Simulation summary

When the (110) facet of In<sub>2</sub>GaAs<sub>3</sub> (C222<sub>1</sub>) (thickness t = 17.0 Å) is calculated with HSEsol, the conduction band minimum below the vacuum level is 3.78 eV.

When LaSc<sub>4</sub>Ag<sub>5</sub> (P4/mmm) is calculated with DFT (r2SCAN), the DOS at E<sub>F</sub> is 0.71 per eV per atom.

When Cu<sub>24</sub>Ta<sub>7</sub>PSe<sub>32</sub> (P-43m) is calculated with r²SCANh, the net magnetization is 0.00 μ_B/atom.

We ran r²SCAN+U on Cs<sub>3</sub>U<sub>2</sub>SCl<sub>10</sub> (I4/mmm) and found that its CBM effective mass is 9.70 m0.

We ran r²SCAN shifted to the HSE06 gap on LaY<sub>3</sub>Al<sub>4</sub>O<sub>12</sub> (R32) and found that its lowest photon energy with direct absorption coefficient α<sub>dir</sub> ≥ 1 μm⁻¹ is 6.79 eV, its computed absorption onset relative to the band gap is 0.28 eV, its lowest photon energy with direct absorption coefficient α<sub>dir</sub> ≥ 10 μm⁻¹ is 7.01 eV, its optical absorption coefficient for vertical transitions at a wavelength of 589 nm is 0.00 per μm and its ideal solar conversion efficiency of a 0.5 micron thick PV cell without phonon-assisted absorption is 0.0 %.

We ran hybrid DFT (HSE06) on interstitial Pt in amorphous La2Si2O7 (mean over sites) (remark: this method failed its lab check; a learned potential made the glass) and found that its (2+/3+) thermodynamic transition level above the valence band edge is 0.75 eV, its (2+/3+) thermodynamic transition level below the conduction band edge is 5.09 eV, its (1+/2+) thermodynamic transition level above the valence band edge is 3.06 eV and its (1+/2+) thermodynamic transition level below the conduction band edge is 2.77 eV.

When BaAl<sub>2</sub>S<sub>4</sub> (I422) is calculated with r²SCAN+rVV10, the phonon contribution to the Helmholtz free energy (T = 50 K) is 46 meV per atom, the phonon contribution to the Helmholtz free energy (T = 100 K) is 42 meV per atom, the phonon contribution to the Helmholtz free energy (T = 200 K) is 27 meV per atom, the phonon contribution to the Helmholtz free energy (T = 298 K) is 3 meV per atom, the phonon contribution to the Helmholtz free energy (T = 600 K) is -112 meV per atom and the phonon contribution to the Helmholtz free energy (T = 1000 K) is -322 meV per atom.

We ran r²SCAN+rVV10 on K<sub>3</sub>AgSe<sub>4</sub> (Immm) and found that its interband ε<sub>2</sub> at 0.5 eV is 0.00, its interband ε<sub>2</sub> at 0.75 eV is 0.04, its interband ε<sub>2</sub> at 1 eV is 0.17, its interband ε<sub>2</sub> at 1.25 eV is 3.9, its interband ε<sub>2</sub> at 1.5 eV is 1.8 and its interband ε<sub>2</sub> at 2 eV is 1.3.

We ran r²SCAN+rVV10 on Sr<sub>4</sub>GeSe<sub>5</sub> (I4) and found that its CBM effective mass is 0.44 m0.

We ran DFT (r2SCAN) on Sc<sub>2</sub>MnSnC (P4/mmm) and found that its principal EFG component V<sub>zz</sub> at the Sc site is -9.49 ×10²¹ V/m², its Sc-site field-gradient asymmetry parameter is 0.06, its magnitude of the Sc quadrupole coupling constant is 50.5 MHz, its highest nuclear quadrupole resonance frequency of scandium is 10.8 MHz, its principal EFG component V<sub>zz</sub> at the Mn site is -13.3 ×10²¹ V/m² and its Mn-site field-gradient asymmetry parameter is 0.10.

When the interface between a-Dy<sub>2</sub>Hf<sub>2</sub>O<sub>7</sub> and GaN is calculated with r²SCAN with hybrid band edges (remark: a learned potential made the glass; 4f levels left out), the hole barrier from GaN into Dy<sub>2</sub>Hf<sub>2</sub>O<sub>7</sub> is 1.132 eV.

We ran r²SCAN with hybrid band edges on the interface between a-Si<sub>0.6</sub>Al<sub>0.4</sub>O<sub>1.8</sub> and Ge (remark: a learned potential made the glass; this method failed its lab check) and found that its electron barrier from Ge into Si<sub>0.6</sub>Al<sub>0.4</sub>O<sub>1.8</sub> is 4.495 eV and its hole barrier from Ge into Si<sub>0.6</sub>Al<sub>0.4</sub>O<sub>1.8</sub> is 3.595 eV.

We ran r²SCAN + spin-orbit coupling on CaAl<sub>2</sub>O<sub>4</sub> (P2<sub>1</sub>/c) and found that its electronic band gap at the r2SCAN+SOC level is 5.25 eV.

When Ga<sub>4</sub>B<sub>3</sub>Sb<sub>7</sub> (R3m) is calculated with PET-OMAD-S (machine-learned potential), the Voigt–Reuss–Hill shear modulus is 34.03 GPa, the Young's modulus (Voigt–Reuss–Hill average) is 86.71 GPa, the elastic stiffness constant C<sub>11</sub> is 109.0 GPa, the elastic stiffness constant C<sub>12</sub> is 36.23 GPa, the elastic stiffness constant C<sub>13</sub> is 37.44 GPa and the elastic stiffness constant C<sub>33</sub> is 138.7 GPa.

When marcasite-type MnSb<sub>2</sub> is calculated with DFT (r2SCAN), the unsigned on-site spin magnetic moment (Mn, w/ SOC) is 3.54 Bohr magnetons.

When MnSnCl<sub>4</sub> (Pmn2<sub>1</sub>) is calculated with r²SCAN+U+rVV10, the E<sub>form</sub> is -1.31 eV per atom.

We ran DFT (r2SCAN) on Pd<sub>9</sub>InAl<sub>2</sub> (P4/mmm) and found that its real relative permittivity (n² − k²) at 633 nm is -3.4 and its imaginary permittivity ε″ at 633 nm is 33.

We ran r²SCAN+rVV10 on C<sub>9</sub>H<sub>16</sub>DyNaO<sub>9</sub> (P-1) and found that its C<sub>44</sub> is 6.3 GPa, its C<sub>55</sub> is 7.4 GPa, its C<sub>66</sub> is 12.0 GPa, its C<sub>14</sub> is 1.1 GPa, its C<sub>15</sub> is -2.6 GPa and its C<sub>16</sub> is 1.7 GPa.

When Zr<sub>4</sub>Cu<sub>3</sub>Au (Pmm2) is calculated with DFT (r2SCAN), the mean atoms-in-molecules (AIM) basin volume for Zr is 16.3 Å³, the mean atoms-in-molecules (AIM) basin volume for Cu is 18.6 Å³ and the mean atoms-in-molecules (AIM) basin volume for Au is 24.6 Å³.

When the (110) facet of C<sub>3</sub>H<sub>9</sub>F<sub>6</sub>N<sub>3</sub>O<sub>2</sub>V<sub>2</sub> (P222<sub>1</sub>) (HF-terminated, with HF and H<sub>2</sub>F beneath, from the bulk band edges) is calculated with r²SCAN+U+rVV10, the VBM depth below vacuum is 6.23 eV.

We ran DFT (r2SCAN) on Rh<sub>2</sub>PtZn<sub>4</sub> (I4/mmm) and found that its mean Bader charge on rhodium atoms is -0.55 e, its mean Bader charge on platinum atoms is -0.86 e and its mean Bader charge on zinc atoms is 0.49 e.

When (C<sub>6</sub>H<sub>10</sub>N<sub>2</sub>)Br<sub>2</sub> (P-1) is calculated with r²SCAN+rVV10, the principal EFG component V<sub>zz</sub> at the N site is 2.29 ×10²¹ V/m², the N-site field-gradient asymmetry parameter is 0.07, the magnitude of the N quadrupole coupling constant is 1.13 MHz, the highest nuclear quadrupole resonance frequency of nitrogen is 0.867 MHz, the principal EFG component V<sub>zz</sub> at the Br site is -5.41 ×10²¹ V/m² and the Br-site field-gradient asymmetry parameter is 0.96.

We ran DFT (r2SCAN) on Ru<sub>2</sub>TiAl (P4/mmm) and found that its Ru 4d contribution to N(E<sub>F</sub>) in states per eV per Ru atom is 0.67, its Ti 3d contribution to N(E<sub>F</sub>) in states per eV per Ti atom is 0.46 and its Al 3p contribution to N(E<sub>F</sub>) in states per eV per Al atom is 0.35.

We ran r²SCAN+D4 on AsSe<sub>2</sub> (C2) and found that its net magnetization is 0.00 μ_B/atom.